First-principles data

## MnP-type IrSi (Pnma)
DFT (LDA) results
cell volume V (8 atoms): 110.3 Å³

## Hg₄SiGe₃Se₄ (Cm)
DFT-PBEsol results
volume of the unit cell (24 atoms): 573.2 Å³
volume per atom: 23.88 Å³

## KVO₂ (Pbca)
r2SCAN+U results
unit cell volume (Z = 16): 1019 Å³

## MnSn2 (I4/mcm)
SevenNet-l3i5 (machine-learned potential) results
volume of the conventional unit cell (12 atoms): 238.0 Å³

## Nb₄Ta₃Mo₂ (P3̄m1)
r2SCAN+SOC results
volume of the unit cell: 156.4 Å³
number of formula units Z: 1

## Zn3Sb2 (P42/nmc)
SevenNet-0 (machine-learned potential) results
volume of the conventional unit cell (40 atoms): 1048 Å³

## W₃MoS₂Se₆ (Pmm2)
r2SCAN+D3(BJ) results
unit-cell volume: 238.5 Å³
number of formula units Z: 1

## AuCd-type NbPt
DFT (LDA) results
conventional cell volume (Z = 2): 63.27 Å³

## In4PAs2Sb (Aem2)
DFT-PBE results
volume of the unit cell: 972.8 Å³
number of atoms in the cell: 32

## Sn₄SI₆ (C2/m)
r2SCAN+rVV10 results
conventional cell volume: 1576 Å³
number of atoms in the cell: 44

## BaGe2Te2Se3 (I41/amd)
r2SCAN+rVV10 results
unit cell volume (64 atoms): 2020 Å³

## Ta₅Rh (C2/m)
DFT-r2SCAN results
volume of the conventional unit cell: 206.4 Å³
number of formula units Z: 2

## BaRh₂GaAs (I4mm)
DFT-r2SCAN results
unit cell volume (Z = 2): 213.6 Å³

## Ag₂PdPtS₄ (P2/m)
DFT-HSE06 results
unit cell volume (8 atoms): 160.6 Å³

## ZrSSe (P2₁/m)
rev-vdW-DF2 results
volume of the unit cell (Z = 2): 144.6 Å³

## CH₇P₇O₄ (Pc)
rVV10 results
unit cell volume (Z = 2): 558.0 Å³
volume per atom: 14.68 Å³